Computed values

At the r²SCAN+U level, PuK4F10 (C2/m) shows a total spin moment per formula unit of 0.00 μB.
At the r²SCAN level, half-Heusler LiInSn (F-43m) shows a total spin moment per formula unit of 0.00 μB.
According to r²SCAN, Re12Fe17 (I-43m) has a total spin moment per formula unit of 33.69 μB.
At the HSE level, Ti2Sc2O7 (C2/m) shows a total spin moment per formula unit of 0.00 μB.